Formula & Symmetry & System & Method & Remark & Result \\
\hline
MgTiF$_6$ & #225 & Ca atom occupying a Mg lattice site, 1 in 8 & HSE06 & doubtful: it includes the strain energy of another functional's geometry & substitution energy -0.8 eV \\
CaCd & #62 & - & MACE-MPA-0 (machine-learned potential) & - & energy of formation -0.3 eV per atom \\
Na$_2$Mg$_2$BiAs & #99 & - & HSE06 & - & theoretical least direct gap 0.92 eV; theoretical band gap with spin-orbit coupling 0.47 eV; theoretical least direct gap with spin-orbit coupling 0.47 eV \\
Al$_4$Si$_3$O$_{12}$ & #12 & temperature: 300 & r2SCAN & - & lattice thermal conductivity in its best direction at 300 K by the Boltzmann equation in r2SCAN 48.63 W/(m K); mean lattice thermal conductivity with one isotope of each element at 300 K by the Boltzmann equation in r2SCAN 29.79 W/(m K); share of the heat-carrying phonons' scattering that is by four-phonon collisions at 300 K by the Boltzmann equation in r2SCAN 2.7 %; free path beyond which half of the heat is carried at 300 K by the Boltzmann equation in r2SCAN 43.3 nm; lattice thermal conductivity along a at 300 K by the Boltzmann equation in r2SCAN 21.46 W/(m K); lattice thermal conductivity along b at 300 K by the Boltzmann equation in r2SCAN 48.63 W/(m K) \\
NaAgZrTe$_3$ & #11 & - & r2SCAN+rVV10 & - & electron mass (along b) 0.30 m_e; electron mass (along a) 0.44 m_e; electron mass (normal to the ab plane) 3.7 m_e \\
SrAu$_4$Bi & #216 & - & r2SCAN & - & electrons per atom (filled shells, Au 5d) 9.8; band centre from the Fermi level (filled shells, Au 5d) -4.28 eV; electrons per atom (filled shells, Bi 6s) 1.9; band centre from the Fermi level (filled shells, Bi 6s) -10.85 eV; electrons per atom (filled shells, Bi 6p) 3.8; band centre from the Fermi level (filled shells, Bi 6p) -2.50 eV \\
beta-Ca$_3$Al$_2$N$_4$ & - & Mn atom occupying an Al lattice site, in the growth that favours it most & r2SCAN with HSE06 band edges & - & formation energy with Fermi level at valence band top (charge +4) -1.58 eV; formation energy with Fermi level at valence band top (charge +3) -1.98 eV; formation energy with Fermi level at valence band top (charge +2) -1.90 eV; formation energy with Fermi level at valence band top (charge -1) 3.17 eV; formation energy with Fermi level at valence band top (charge -2) 7.27 eV \\
ZrPd$_7$Ge$_2$ & #139 & - & r2SCAN & - & elastic constant (C11) 231 GPa; elastic constant (C12) 150 GPa; elastic constant (C13) 125 GPa; elastic constant (C33) 237 GPa; elastic constant (C44) 61.6 GPa; elastic constant (C66) 84.2 GPa \\